DFT results

With rev-vdW-DF2, we obtain for PbBi2S4 in R-3m a conduction-band effective mass of 0.21 m₀. With r²SCAN, we obtain for YMg2P2 in P-3m1 a reflectance at a wavelength of 450 nm of 31 %, a reflectance at a wavelength of 550 nm of 20 %, a reflectance at a wavelength of 633 nm of 16 % and a reflectance at a wavelength of 650 nm of 16 %.